Calculated properties

[r2SCAN+rVV10] 1L-InSe on a NbN(100) electrode (remark: the sheet didn't stay whole): monolayer–substrate separation = 2.77 Å, contact work function = 3.18 eV, VL shift on addition of the two-dimensional layer = 1.29 eV
[r2SCAN+rVV10] Cu(111) on Sc2O3(110) (bixbyite structure): equilibrium interfacial distance d0 = 2.03 Å
[r2SCAN+rVV10] interface between Al(111) and Pt2Si(101) (ThH2 structure): equilibrium interfacial distance d0 = 1.76 Å
[r2SCAN+rVV10] interface between Ag(111) and MgAl2O4(001) (spinel structure): equilibrium interfacial distance d0 = 2.70 Å